Calculated properties

Formula & Space group & Functional & Result \\
\hline
SnAl$_4$S$_7$ & #7 & r2SCAN + SOC & spin splitting of the valence band 0.00 meV; conduction band spin-splitting energy 88 meV \\
HfTaP$_3$O$_{12}$ & #161 & r2SCAN + SOC & spin splitting of the valence band 0.00 meV; conduction band spin-splitting energy 0.00 meV \\
AuAg$_3$S$_2$ & #214 & r2SCAN + SOC & spin splitting of the valence band 8 meV; conduction band spin-splitting energy 0.00 meV; spin-splitting coefficient α$_{CB}$ 0.07 eV Å \\
RhNaCs$_2$Br$_6$ & #164 & r2SCAN + SOC & spin splitting of the valence band 0.00 meV; valence-band spin-splitting constant 0.00 eV Å; conduction band spin-splitting energy 0.00 meV; spin-splitting coefficient α$_{CB}$ 0.00 eV Å \\
CsTlBe2F8 & C2/m & r2SCAN + SOC & spin splitting of the valence band 0.00 meV; valence-band spin-splitting constant 0.00 eV Å; conduction band spin-splitting energy 0.00 meV; spin-splitting coefficient α$_{CB}$ 0.00 eV Å \\
Rb$_3$As$_2$Cl$_9$ & #164 & r2SCAN + SOC & spin splitting of the valence band 0.00 meV; valence-band spin-splitting constant 0.00 eV Å; conduction band spin-splitting energy 0.00 meV; spin-splitting coefficient α$_{CB}$ 0.00 eV Å \\
InN$_3$H$_9$Cl$_3$ & #2 & r2SCAN + SOC & spin splitting of the valence band 0.00 meV; valence-band spin-splitting constant 0.00 eV Å; conduction band spin-splitting energy 0.00 meV; spin-splitting coefficient α$_{CB}$ 0.00 eV Å \\
Sr2SnTe2S2 & P21/m & r2SCAN + SOC & spin splitting of the valence band 0.00 meV; valence-band spin-splitting constant 0.00 eV Å; conduction band spin-splitting energy 0.00 meV; spin-splitting coefficient α$_{CB}$ 0.00 eV Å \\
C$_{26}$H$_{36}$N$_4$O$_8$Zn & #2 & r2SCAN + SOC & spin splitting of the valence band 0.00 meV; valence-band spin-splitting constant 0.00 eV Å; conduction band spin-splitting energy 0.00 meV; spin-splitting coefficient α$_{CB}$ 0.00 eV Å \\
C$_6$H$_6$N$_4$O$_3$Pb & #2 & r2SCAN + SOC & spin splitting of the valence band 0.00 meV; valence-band spin-splitting constant 0.00 eV Å; conduction band spin-splitting energy 0.00 meV; spin-splitting coefficient α$_{CB}$ 0.00 eV Å \\
NaZnAsO4 & P63 & r2SCAN + SOC & spin splitting of the valence band 8 meV; valence-band spin-splitting constant 0.08 eV Å; conduction band spin-splitting energy 0.00 meV \\
FrAcS2 & R-3m & r2SCAN + SOC & spin splitting of the valence band 0.00 meV; valence-band spin-splitting constant 0.00 eV Å; conduction band spin-splitting energy 0.00 meV; spin-splitting coefficient α$_{CB}$ 0.00 eV Å \\